DFT results

Within DFT (r2SCAN), Ti$_{5}$Mo (P$\bar{1}$) is found to have an absorption of a small sphere in water (400 to 700 nm) of 12 μm²/μm³ and an absorption of a small sphere in water (700 to 1350 nm) of 4.1 μm²/μm³.
Within DFT (r2SCAN), the ZnTe(001)–V$_{3}$Ge interface is found to have an interface energy of 1.29 J/m².
Within DFT (r2SCAN), MgTiRh2 (P4/mmm) is found to have a shear modulus of 81.5 GPa, a Young's modulus of 209 GPa, a Poisson ratio of 0.28, a density of 7.84 g/cm³, a hydrostatic bulk modulus of 159 GPa and a universal anisotropy index of 0.07.
Sc$_{8}$P$_{3}$NSe$_{3}$ (R$\bar{3}$m) was studied in DFT (r2SCAN), where its mean Bader basin volume (Sc) equals 12.1 Å³, its mean Bader basin volume (P) equals 29.8 Å³, its mean Bader basin volume (N) equals 16.6 Å³ and its mean Bader basin volume (Se) equals 31.0 Å³.